Compound	Space group	Case	Functional	Remark	Result	experiment
Sr2Ge3O8	C2/m	electrons	r²SCAN + SOC	-	Seebeck coefficient S at T = 600 K and doping concentration 1e+18 cm⁻³ -460 μV K⁻¹; Seebeck coefficient S at T = 600 K and doping concentration 1e+19 cm⁻³ -266 μV K⁻¹; Seebeck coefficient S at T = 600 K and doping concentration 1e+20 cm⁻³ -102 μV K⁻¹	-
CsC6HO4Cl2·2H2O	P21/c	-	r²SCAN+rVV10	-	hole mass along the b-axis 9.1 mₑ; m*h (24° off [101]) 32 mₑ	-
LaS2	Immm, no. 71	-	DFT (r2SCAN)	-	static dielectric constant 14.2	-
Sr4AlSi3	Pmm2, no. 25	-	DFT (r2SCAN)	-	elastic stiffness C44 29.5 GPa; elastic stiffness C55 27.9 GPa; elastic stiffness C66 42.3 GPa	-
Y6BiAs2P3	C2/m, no. 12	-	DFT (r2SCAN)	-	occupied As 4s band center relative to the Fermi level -10.33 eV; per-atom electron population of the occupied As(4p) states 4.0; occupied As 4p band center relative to the Fermi level -2.22 eV; per-atom electron population of the occupied P(3p) states 4.0; occupied P 3p band center relative to the Fermi level -2.51 eV	-
CsNaSn2O3	C2, no. 5	-	DFT (r2SCAN)	-	reciprocal of the direction-averaged inverse hole effective mass 0.761 mₑ	-
rock-salt BaTe	Fm-3m	-	r²SCAN+rVV10	-	energy above hull (E_hull) 0.0 meV/atom; E_coh 4.48 eV per atom; crystal density 5.10 g cm⁻³; formation energy per atom including spin-orbit coupling -2.107 eV per atom	cohesive energy = 707 kJ/mol (heats of formation), density = 5.13 g/cm³ (298 K), formation enthalpy = -266 kJ/mol (NaCl type (B1), 298 K)
Er2Mn2O7	Fd-3m, no. 227	300 K	r²SCAN+U	-	third-order anharmonic force in classically sampled thermal configurations as a percent of the harmonic force 13; percentage of the inverse lifetime of heat-carrying phonons due to four-phonon collisions 16; percentage contribution of tunneling to thermal conductivity 11	-
Cu6I5Br	Cm	(111) surface	r²SCAN+rVV10	perhaps lowered by a distortion	surface formation energy 0.27 J/m^2	-
m-HfO2	-	magnesium–magnesium complex (Mg(Hf)–Mg(Hf))	hybrid DFT (HSE06)	the host may rearrange around Mg_Hf–Mg_Hf(0)	association energy for Mg(Hf)⁰ + Mg(Hf)⁰ ⇌ (Mg(Hf)-Mg(Hf))⁰ (energy released on pairing) 0.76 eV	-
Fr2TlAlF6(110)	Fm-3m, no. 225	6.4-Å-thick slab	DFT-PBEsol	-	surface IP 6.76 eV	-
SrBiSe2F	P4/nmm, no. 129	-	PET-MAD-S 1.6+D3(BJ) (machine-learned potential)	doubtful: the cell is unstable against strain in DFT	compression modulus 50 GPa	-
LaZn2Sb2	Cmcm, no. 63	-	DFT (r2SCAN)	-	nearest-neighbour Zn–Zn distance 2.58 Å; closest Zn–Sb contact distance 2.88 Å; nearest-neighbour Sb–Sb distance 3.03 Å; closest La–Sb contact distance 3.26 Å	-
C7H3AgN2O6	P2_1/c, no. 14	-	r²SCAN+rVV10	-	average electron effective mass 2.80 mₑ	-
SnHfO4	Pmn2_1, no. 31	-	DFT-PBEsol	-	softest optical mode frequency at q = 0 (negative if unstable) 84.53 cm⁻¹; lattice thermal conductivity at 300 K, averaged over x, y and z 19.32 W/(m K)	-
KAlH4P4O14	P-1	(010) surface, ending in half a plane of KH2 over O	r²SCAN+rVV10	-	surface formation energy 0.36 J/m^2	-